Calculated properties

When Au2 Ge2 Rh2 S1 Se7 in Cm is calculated with DFT-HSE06, the volume is 21 Å3/atom.
When Ru$_2$Al$_3$ intermetallic in I4/mmm (strained +2.25% in shear between [100] and [001]) is calculated with DFT-r2SCAN, the wavenumber of the lowest-lying optical phonon at the Brillouin zone centre (negative if imaginary) is 147.5 1/cm.
When Ni1 P1 S4 in P$\bar{1}$ is calculated with DFT-HSE06, the size of the largest magnetic moment inside any nickel atomic sphere is 0.93 μB.
We ran r²SCAN with spin–orbit coupling on n-type carriers in Cu2 S3 Si1 in Cmc2$_1$ and found that its peak relaxation-time-normalized power factor at 300 K is 13 ×10¹⁰ W/(m K² s), its peak relaxation-time-normalized power factor at 600 K is 32 ×10¹⁰ W/(m K² s) and its peak relaxation-time-normalized power factor at 900 K is 47 ×10¹⁰ W/(m K² s).
We ran r²SCAN+rVV10 on C12H10CuN2O8 in P-1 and found that its electric field gradient V$_{zz}$ at Cu is -11.7 ×10²¹ V/m², its Cu quadrupolar asymmetry parameter η$_Q$ is 0.32, its absolute value of the nuclear quadrupole coupling constant of copper is 62.5 MHz and its highest Cu NQR frequency is 31.8 MHz.
When NbMnP (niobium manganese phosphide) in Pnma is calculated with DFT-PBEsol (remark: the magnetic order is undecided), the magnetic moment is 0.3 μ_B/atom.
When the (10$\bar{1}$0) face of Mg$_3$PdGa$_2$Al$_3$ intermetallic in P$\bar{6}$2m (slab thickness = 17.8 Å) is calculated with rev-vdW-DF2, the N(E) within ~0.2 eV of E$_F$ is 0.384 states/eV per atom.
When AlSiS in R-3m is calculated with r²SCAN+rVV10, the average volume of aluminum atoms by Bader partitioning is 6.7 Å^3, the average volume of silicon atoms by Bader partitioning is 23.6 Å^3 and the average volume of sulfur atoms by Bader partitioning is 33.9 Å^3.
We ran DFT-HSE06 on KNaTl$_2$Cl$_4$ (potassium sodium thallium chloride) in P2/m and found that its computed lowest direct bandgap is 4.37 eV, its computed E$_{gap}$ with SO coupling is 3.79 eV and its computed direct gap E$_g$,dir with spin-orbit coupling included is 4.16 eV.
When Ca$_{10}$Bi$_3$Sb$_3$ (calcium bismuth antimonide) in P$\bar{6}$2m is calculated with r²SCAN+rVV10, the DOS at E$_F$ is 0.096 per eV per atom.
When TiCuGa$_2$ intermetallic in P4/mmm is calculated with DFT-r2SCAN, the shear modulus of elasticity is 75 GPa and the elastic modulus is 190 GPa.
When Ag$_2$MnSnTe$_4$ (silver manganese tin telluride) in Pmn2$_1$ is calculated with r²SCAN+rVV10, the E above hull is 42 meV atom⁻¹, the cohesive energy per atom is 3.14 eV atom⁻¹, the crystal density is 5.78 g/cm³ and the energy of formation including the spin-orbit interaction is -0.219 eV atom⁻¹.
We ran DFT-r2SCAN on Ti$_9$C$_7$ (titanium carbide) in P$\bar{3}$1m and found that its shear modulus of elasticity is 146 GPa and its elastic modulus is 353 GPa.
We ran DFT-r2SCAN on RbHgAlF$_6$ (rubidium mercury aluminum fluoride) in P312 and found that its energy spacing of the two uppermost valence bands is 0.00 eV.
When AgBi$_2$RhO$_6$ (silver bismuth rhodium oxide) in R3 is calculated with DFT-r2SCAN, the shear modulus of elasticity is 30.5 GPa, the elastic modulus is 84.0 GPa, the Poisson's ratio (μ) is 0.38, the crystal density is 8.54 g/cm³, the B is 108 GPa and the universal elastic anisotropy index is 0.44.
We ran DFT-r2SCAN on CaMg3Pt in P21/m and found that its reflectance at a wavelength of 450 nm is 65 %, its reflectance at a wavelength of 550 nm is 71 %, its reflectance at a wavelength of 633 nm is 75 % and its reflectance at a wavelength of 650 nm is 76 %.
When the (10-12) surface of KScMo2O8 in P-3m1 (ending in half a plane of O over half a plane of O and MoO2) is calculated with DFT-r2SCAN, the filled surface-state level above E$_v$ is 0.40 eV and the average surface stress (f$_{xx}$ + f$_{yy}$)/2 (positive in tension) is 0.4 N/m.
When amorphous In71Sn18Mg6Ga5 oxide is calculated with DFT-r2SCAN (remark: a learned potential made the glass), the static relative permittivity is 16.623.
When BaCaIr2Ge6 in Amm2 (at 9 GPa) is calculated with HSEsol+SOC, the N(E) within ~0.2 eV of E$_F$ is 0.295 states/eV per atom.
When SrCaPd$_2$P$_2$ (strontium calcium palladium phosphide) in P$\bar{3}$m1 is calculated with DFT-r2SCAN, the CIELAB lightness L* is 75, the a* (CIELAB colour) is -1, the CIE 1976 b* coordinate is 9 and the C* value in CIELAB color space is 9.
When Cu2 Hg1 S2 Se2 Si1 in C2 is calculated with DFT-r2SCAN, the formation energy is -0.4 eV atom⁻¹.
When Rb$_2$La$_2$IrO$_7$ (rubidium lanthanum iridium oxide) in R$\bar{3}$c is calculated with DFT-r2SCAN, the Ir 5d orbital occupancy per atom is 6.0, the iridium 5d band centre (filled states only, valence band top at zero) is -4.85 eV, the O 2p orbital occupancy per atom is 4.9 and the oxygen 2p band centre (filled states only, valence band top at zero) is -2.16 eV.
When SrIn$_2$I$_4$ (strontium indium iodide) in C2/m (-1.6% (010) biaxial strain) is calculated with r²SCAN+rVV10 (remark: without LO-TO splitting), the highest-frequency Γ mode without LO–TO splitting is 139 1/cm.
We ran HSE12s on the neutral $\mathrm{Ge_{W}}$ defect (next to 3 Ge and 7 Si) in Ge1 Mo2 Si9 W3 in Fmm2 (supercell size: 45 atoms) and found that its N(E) within ~0.4 eV of E$_F$ is 0.159 states/eV per atom.
We ran DFT-r2SCAN on Ti2Ga on β-Ga2O3(100) and found that its interface energy E$_{int}$ is -1.24 J/m^2.
When the $\mathrm{S_{Te}}$ defect in Ag2 S1 Sn1 Te2 in Cmc2$_1$ (growth conditions most conducive to defect formation) is calculated with r²SCAN+rVV10 with HSE06 band edges, the ΔE$_f$(q = 0) with the Fermi energy at the VBM is 0.17 eV, the ΔE$_f$(q = -1) with the Fermi energy at the VBM is 0.96 eV and the ΔE$_f$(q = -2) with the Fermi energy at the VBM is 1.55 eV.
When KScIn$_2$Br$_6$ (potassium scandium indium bromide) in R$\bar{3}$ is calculated with r²SCAN+rVV10, the computed lowest direct bandgap is 2.92 eV.
We ran r²SCAN shifted to the HSE06 gap on MnSc$_2$NpO$_8$ (manganese scandium neptunium oxide) in Cmmm and found that its long-wavelength refractive index is 2.33, its electronic part of the relative permittivity (ε$_{el}$) is 5.43, its index of refraction at 589 nm is 2.45, its double refraction at long wavelengths is 0.333, its refractive-index anisotropy at 589 nm is 0.391 and its constringence is 14.
We ran DFT-r2SCAN on the neutral $\mathrm{V_{B}}$ defect in oP10-FeB$_4$ (Wyckoff position 4g (0.25, 0.69, 0), B-rich limit) and found that its defect formation energy (no ionic relaxation) is 0.02 eV.
We ran DFT-r2SCAN on Cl2 Nd2 O7 Ta2 in C2/m (at T = 600 K) and found that its κ$_L$ along a is 2.3 W m⁻¹ K⁻¹, its κ$_L$,b is 5.5 W m⁻¹ K⁻¹ and its κ$_L$ along c is 2.4 W m⁻¹ K⁻¹.
We ran DFT-HSE06 on F5 Ge1 Sc1 Se1 in Imma and found that its computed lowest direct bandgap is 3.04 eV and its computed E$_{gap}$ with SO coupling is 2.75 eV.
When Cs$_2$CeTb$_2$Se$_6$ (cesium cerium terbium selenide) in C2/m is calculated with r²SCAN+rVV10 (remark: 4f levels left out), the E above hull is 23 meV atom⁻¹ and the crystal density is 5.19 g/cm³.